Calculated properties

Task: estimate the hybrid DFT (HSE06) result for GaFeTeO6 in P-31c.
Answer: magnitude of the largest Fe magnetic moment within atomic spheres 4.14 μ_B

Task: estimate the r2SCAN+U result for Ce4CIBr4 in C2/m.
Answer: total spin magnetization with SOC 1.59 μB per formula unit

Q: What does DFT (r2SCAN) give for AgMg4Y3 in P4/mmm?
A: The bulk modulus K is 47 GPa.

Task: estimate the HSE06+SOC result for the CdS0.8125Se0.1875–Cd0.75Mg0.25S heterointerface on a (001) InP substrate.
Answer: CBO (second layer − the first layer) 0.330 eV, VBO (first layer − the second layer) 0.302 eV, theoretical Eg(first layer) 1.90 eV and theoretical Eg(second layer) 2.54 eV

Task: estimate the HSE06+D3 result for B8O3S6 in C2.
Answer: bulk modulus calculated with the HSE06 hybrid functional 44 GPa, shear modulus (HSE06) 31 GPa and Young's modulus E from the HSE06 hybrid functional 76 GPa

Task: estimate the r2SCAN+rVV10 result for C18H24I2 in P-1.
Answer: energy above the hull (EAH) 66 meV/atom, E_coh 4.60 eV atom⁻¹, crystallographic density Dx 2.19 g cm⁻³ and DFT+SOC formation energy -0.109 eV atom⁻¹

Q: What does r2SCAN+rVV10 give for monolayer WSe2 stacked on monolayer SnS?
A: The adhesion energy is 18.94 meV/Å^2, the d_int is 3.432 Å and the interface dipole energy is 0.001 eV.

Task: estimate the hybrid DFT (HSE06) result for the Cu2NiRh (11-20) surface in R-3m (6.4 Å film).
Answer: theoretical electronic band gap 0.0 eV

Q: What does r2SCAN50 give for Al2Ga2BAs5 in R3m (+1% biaxial strain in the (10-10) plane)?
A: The theoretical Eg^dir is 3.006 eV, the E(ε) − E(0) is 2.559 meV/atom and the average in-plane stress (tensile positive) is 1.976 GPa.

Task: estimate the r2SCAN+rVV10 result for Pb2Se5 in P1.
Answer: shear elastic modulus 16.3 GPa, modulus of elasticity in tension 41.4 GPa, Poisson's ratio ν 0.27, crystallographic density Dx 6.95 g cm⁻³, modulus of hydrostatic compression 30.0 GPa and universal elastic anisotropy index 0.84

Q: What does DFT (r2SCAN) give for Sn2Mg in Fddd?
A: The absorption cross section per unit volume of a small sphere in water from 400 to 700 nm is 5.3 μm²/μm³ and the absorption cross section per unit volume of a small sphere in water from 700 to 1350 nm is 1.8 μm²/μm³.

Task: estimate the hybrid DFT (HSE06) result for FeCu5Y2Ba4O14 in Cmmm.
Answer: magnitude of the largest Fe magnetic moment within atomic spheres 2.59 μ_B and magnitude of the largest Cu magnetic moment within atomic spheres 0.68 μ_B

Task: estimate the DFT (r2SCAN) result for Hf6CrAs2 in P-62m.
Answer: magnetization M 0.0 μB per atom

Q: What does DFT (r2SCAN) give for Zr2Ag3F14 in P-1?
A: The m*h (10° off [111]) is 1.5 m₀, the m*h (2° off [1−10]) is 6.1 m₀ and the m*h (10° off [11−1]) is 13 m₀.

Task: estimate the hybrid DFT (HSE06) result for Fr2NaYF6 in Fm-3m.
Answer: theoretical electronic band gap 8.6 eV

Q: What does optB88-vdW give for RhLiRb2F6 in Fm-3m?
A: The lowest ω_opt(Γ) (< 0 if imaginary) is 106.9 1/cm.